HfSSe on Sb2Te3 was studied in r2SCAN+rVV10, where its adhesion energy equals 14.52 meV Å⁻², its interface spacing equals 3.499 Å and its dipole-induced potential step at the interface equals 0.145 eV.
Ag2Zn2SiO5 (P-1) was studied in DFT-r2SCAN, where its enthalpy of formation equals -1.60 eV/atom.
Within DFT-r2SCAN, the Te<sub>Bi</sub> defect in wurtzite BiIn (1/18 substitution) is found to have a cell length a of 4.784 Å, a lattice constant c of 7.828 Å, an average of the 4 shortest interatomic distances from the doping site of 2.983 Å and a volume change per atom of 0.503 %.
Within r2SCAN+rVV10, Y6Sb2AsSe3 (C2/m) is found to have an elastic constant C<sub>46</sub> of -11.6 GPa.
Within MS-PBEl, Cr<sub>4</sub>NbTa (I-4m2) is found to have a volume of 13.5 A^3/atom.
Within r2SCAN with HSE06 band edges, the C<sub>N</sub> defect in gamma-Si<sub>3</sub>N<sub>4</sub> (Fd-3m) (growth conditions most conducive to defect formation) is found to have a formation energy (charge +3, Fermi level at VBM) of 0.15 eV, a formation energy (charge 0, Fermi level at VBM) of 2.93 eV and a formation energy (charge -1, Fermi level at VBM) of 4.78 eV.
Within r2SCAN+rVV10, C<sub>15</sub>H<sub>10</sub>F<sub>6</sub>S<sub>2</sub> (P-1) is found to have an occupation n_2p per C atom of 2.6, a mean energy of the filled carbon 2p states measured from the valence band edge of -5.12 eV, an occupation n_1s per H atom of 0.6, a mean energy of the filled hydrogen 1s states measured from the valence band edge of -5.36 eV, an occupation n_3p per S atom of 3.7 and a mean energy of the filled sulfur 3p states measured from the valence band edge of -3.27 eV.
ZnHg<sub>2</sub>CdTe<sub>4</sub> (I-4) was studied in MACE-MPA-0 (machine-learned potential), where its Voigt–Reuss–Hill shear modulus equals 14.70 GPa, its E<sub>VRH</sub> equals 38.87 GPa, its elastic modulus C<sub>11</sub> equals 47.88 GPa, its elastic modulus C<sub>12</sub> equals 30.49 GPa, its elastic modulus C<sub>13</sub> equals 30.80 GPa and its elastic modulus C<sub>33</sub> equals 47.70 GPa.